* V$_{3}$Fe$_{9}$Al$_{2}$Si$_{2}$ [P4mm]: PBE magnetic moment 4.73 μB per formula unit
* LaMnSi [P4/nmm]: PBEsol magnetic moment 1.8 μB per formula unit
* MgNi$_{2}$O$_{3}$ [Immm]: HSE06 (remark: other calculations of this phase find no net moment) magnetic moment 4.00 μB/formula unit
* RbCu$_{2}$TaTe$_{4}$ [Ama2]: r²SCAN net moment 0.00 μB/formula unit
* Li$_{5}$Cu$_{3}$S$_{4}$ [P-43m]: r²SCAN magnetic moment per formula unit 0.00 μB
* Mg$_{2}$As$_{2}$O$_{5}$ [C2/c]: PBE net moment 0.00 μB/formula unit
* Y$_{2}$AuAl [Fm-3m]: r²SCAN net moment per formula unit 0.00 μB
* TaMo$_{2}$N$_{2}$ [P6$_{3}$/mmc]: r²SCAN magnetic moment 0.00 μB/formula unit
* perovskite YRuO$_{3}$: PBEsol (remark: other calculations of this phase find no net moment) total spin moment 0.92 μB per formula unit
* δ-tungsten mononitride: r²SCAN net magnetisation 0.00 μB per formula unit
* YMg$_{4}$Al$_{7}$C$_{8}$ [P1]: r²SCANh magnetic moment per formula unit 0.00 μB
* TbCo2B2 [I4/mmm]: r²SCAN (remark: not the ground state) net moment per formula unit 6.15 μB
* Co$_{3}$Ag$_{2}$Cu$_{2}$ [I4mm]: PBEsol (remark: another spin order may be lower) magnetic moment 4.78 μB/formula unit
* TlMg$_{16}$Ga$_{7}$P$_{8}$N$_{32}$ [Cm]: r²SCANh net magnetisation 0.00 μB per formula unit
* Li3SbS4 [P-42m]: r²SCAN total magnetic moment 0.00 μB per formula unit
* Ni$_{7}$Ge [Fm-3m]: HSE06 total magnetic moment 5.19 μB/formula unit